formula  symmetry  theory  result
Sr3SnBi3  Pnma  r²SCAN+rVV10  energy above hull 31 meV/atom; cohesive energy 3.27 eV/atom; states at Fermi level 0.11 per eV per atom; unenhanced Sommerfeld coefficient 1.82 mJ/(mol K²); density 6.50 g/cm³; formation energy with spin-orbit coupling -0.831 eV/atom
VMnGaC  P-3m1  r2SCAN  energy above hull 37 meV/atom; cohesive energy 4.97 eV/atom; states at Fermi level 0.46 per eV per atom; unenhanced Sommerfeld coefficient 4.28 mJ/(mol K²); density 6.75 g/cm³
Ba5Rh  Pmma  r2SCAN  energy above hull 92 meV/atom; cohesive energy 2.69 eV/atom; states at Fermi level 0.77 per eV per atom; unenhanced Sommerfeld coefficient 10.98 mJ/(mol K²); density 4.30 g/cm³
Ag2F3  R-3c  r2SCAN  energy above hull 54 meV/atom; cohesive energy 2.89 eV/atom; states at Fermi level 0.61 per eV per atom; unenhanced Sommerfeld coefficient 7.20 mJ/(mol K²); density 5.94 g/cm³
Ca2RhIrGa  Imm2  r2SCAN  energy above hull 4 meV/atom; cohesive energy 4.56 eV/atom; states at Fermi level 0.35 per eV per atom; unenhanced Sommerfeld coefficient 4.10 mJ/(mol K²); density 7.27 g/cm³; formation energy with spin-orbit coupling -0.632 eV/atom
YScAu4Zn2  R-3m  r2SCAN  energy above hull 58 meV/atom; cohesive energy 3.75 eV/atom; states at Fermi level 0.44 per eV per atom; unenhanced Sommerfeld coefficient 8.32 mJ/(mol K²); density 11.72 g/cm³; formation energy with spin-orbit coupling -0.672 eV/atom
Ca2IrCuAl  Imm2  r2SCAN  energy above hull 10 meV/atom; cohesive energy 4.24 eV/atom; states at Fermi level 0.43 per eV per atom; unenhanced Sommerfeld coefficient 5.10 mJ/(mol K²); density 5.83 g/cm³; formation energy with spin-orbit coupling -0.474 eV/atom
Li3La2AlSn4  P-4m2  r2SCAN  energy above hull 0.0 meV/atom; cohesive energy 3.58 eV/atom; states at Fermi level 0.09 per eV per atom; unenhanced Sommerfeld coefficient 2.1 mJ/(mol K²); density 5.69 g/cm³; formation energy with spin-orbit coupling -0.655 eV/atom
Au12In5Ga2  C2/m  r2SCAN  energy above hull 34 meV/atom; cohesive energy 3.26 eV/atom; states at Fermi level 0.25 per eV per atom; unenhanced Sommerfeld coefficient 11.2 mJ/(mol K²); density 13.75 g/cm³; formation energy with spin-orbit coupling -0.165 eV/atom
Sr2MgAg3Al4  P-4m2  r2SCAN  energy above hull 67 meV/atom; cohesive energy 3.04 eV/atom; states at Fermi level 0.51 per eV per atom; unenhanced Sommerfeld coefficient 12.1 mJ/(mol K²); density 4.63 g/cm³
Pd13Sb2  P-1  r2SCAN  energy above hull 20 meV/atom; cohesive energy 4.13 eV/atom; states at Fermi level 0.59 per eV per atom; unenhanced Sommerfeld coefficient 20.8 mJ/(mol K²); density 11.53 g/cm³; formation energy with spin-orbit coupling -0.232 eV/atom
Ni2RhSn  C2/m  r2SCAN  energy above hull 57 meV/atom; cohesive energy 4.69 eV/atom; states at Fermi level 0.75 per eV per atom; unenhanced Sommerfeld coefficient 7.08 mJ/(mol K²); density 10.37 g/cm³; formation energy with spin-orbit coupling -0.185 eV/atom
Zr2CuGe4  Cmcm  r2SCAN  energy above hull 0.0 meV/atom; cohesive energy 4.96 eV/atom; states at Fermi level 0.27 per eV per atom; unenhanced Sommerfeld coefficient 4.55 mJ/(mol K²); density 7.39 g/cm³
SrLa5Te8  I-4  r²SCAN+rVV10  energy above hull 1 meV/atom; cohesive energy 4.98 eV/atom; states at Fermi level 0.60 per eV per atom; unenhanced Sommerfeld coefficient 19.9 mJ/(mol K²); density 6.56 g/cm³; formation energy with spin-orbit coupling -1.892 eV/atom
Sc4PtAu3  Pmmm  r2SCAN  energy above hull 10 meV/atom; cohesive energy 4.97 eV/atom; states at Fermi level 0.60 per eV per atom; unenhanced Sommerfeld coefficient 11.36 mJ/(mol K²); density 10.58 g/cm³; formation energy with spin-orbit coupling -0.984 eV/atom
Tm2CdGe2  P4/mbm  r2SCAN  energy above hull 0.0 meV/atom; states at Fermi level 0.27 per eV per atom; unenhanced Sommerfeld coefficient 3.15 mJ/(mol K²); density 9.27 g/cm³
ScTaFeRu  P4mm  r2SCAN  energy above hull 58 meV/atom; cohesive energy 6.08 eV/atom; states at Fermi level 0.30 per eV per atom; unenhanced Sommerfeld coefficient 2.88 mJ/(mol K²); density 10.32 g/cm³; formation energy with spin-orbit coupling -0.351 eV/atom
MgAg4Al2  R-3m  r2SCAN  energy above hull 73 meV/atom; cohesive energy 2.95 eV/atom; states at Fermi level 0.26 per eV per atom; unenhanced Sommerfeld coefficient 4.27 mJ/(mol K²); density 6.85 g/cm³
Cs2BeI5  Cm  r²SCAN+rVV10  energy above hull 77 meV/atom; cohesive energy 2.70 eV/atom; states at Fermi level 0.07 per eV per atom; unenhanced Sommerfeld coefficient 1.36 mJ/(mol K²); density 4.11 g/cm³; formation energy with spin-orbit coupling -1.101 eV/atom
ScMnRh2  P4/mmm  r2SCAN  energy above hull 0.0 meV/atom; cohesive energy 5.33 eV/atom; states at Fermi level 0.39 per eV per atom; unenhanced Sommerfeld coefficient 3.68 mJ/(mol K²); density 8.36 g/cm³
Na4AgPu3S8  R-3m  r2SCAN  energy above hull 21 meV/atom; cohesive energy 4.14 eV/atom; states at Fermi level 0.49 per eV per atom; unenhanced Sommerfeld coefficient 18.6 mJ/(mol K²); density 5.41 g/cm³; formation energy with spin-orbit coupling -1.611 eV/atom
La3Rh4Si2  C2/m  r2SCAN  energy above hull 68 meV/atom; cohesive energy 5.71 eV/atom; states at Fermi level 0.48 per eV per atom; unenhanced Sommerfeld coefficient 10.26 mJ/(mol K²); density 7.71 g/cm³
ZnMnSnSe4  Imma  r2SCAN  energy above hull 46 meV/atom; cohesive energy 3.23 eV/atom; states at Fermi level 0.14 per eV per atom; unenhanced Sommerfeld coefficient 2.38 mJ/(mol K²); density 5.54 g/cm³; formation energy with spin-orbit coupling -0.646 eV/atom
La6GeAs3S2  C2/m  r²SCAN+rVV10  energy above hull 15 meV/atom; cohesive energy 5.65 eV/atom; states at Fermi level 0.22 per eV per atom; unenhanced Sommerfeld coefficient 6.4 mJ/(mol K²); density 5.84 g/cm³
Li8Zn2Ge3  R-3c  r2SCAN  energy above hull 0.0 meV/atom; cohesive energy 2.48 eV/atom; states at Fermi level 0.10 per eV per atom; unenhanced Sommerfeld coefficient 3.0 mJ/(mol K²); density 3.42 g/cm³
Y3PdZn8  R3m  r2SCAN  energy above hull 79 meV/atom; cohesive energy 2.76 eV/atom; states at Fermi level 0.43 per eV per atom; unenhanced Sommerfeld coefficient 12.1 mJ/(mol K²); density 7.05 g/cm³
Ca2Zn4GeSi3  P-4m2  r2SCAN  energy above hull 55 meV/atom; cohesive energy 3.11 eV/atom; states at Fermi level 0.17 per eV per atom; unenhanced Sommerfeld coefficient 4.0 mJ/(mol K²); density 4.54 g/cm³
TaNbVMo  Imm2  r2SCAN  energy above hull 77 meV/atom; cohesive energy 6.24 eV/atom; states at Fermi level 0.96 per eV per atom; unenhanced Sommerfeld coefficient 9.08 mJ/(mol K²); density 10.73 g/cm³; formation energy with spin-orbit coupling -0.076 eV/atom
ThPd6Hg  P4/mmm  r2SCAN  energy above hull 0.0 meV/atom; cohesive energy 4.48 eV/atom; states at Fermi level 0.39 per eV per atom; unenhanced Sommerfeld coefficient 7.36 mJ/(mol K²); density 12.84 g/cm³; formation energy with spin-orbit coupling -0.619 eV/atom
Ca2Mg3Ir2Ga  Cm  r2SCAN  energy above hull 37 meV/atom; cohesive energy 3.75 eV/atom; states at Fermi level 0.50 per eV per atom; unenhanced Sommerfeld coefficient 9.36 mJ/(mol K²); density 5.91 g/cm³; formation energy with spin-orbit coupling -0.433 eV/atom
YFeSi2  P21/m  r2SCAN  energy above hull 0.0 meV/atom; cohesive energy 5.16 eV/atom; states at Fermi level 0.35 per eV per atom; unenhanced Sommerfeld coefficient 3.36 mJ/(mol K²); density 5.12 g/cm³
Zr2GeC MAX phase  -  r2SCAN  energy above hull 43 meV/atom; cohesive energy 6.62 eV/atom; states at Fermi level 0.39 per eV per atom; unenhanced Sommerfeld coefficient 3.68 mJ/(mol K²); density 6.70 g/cm³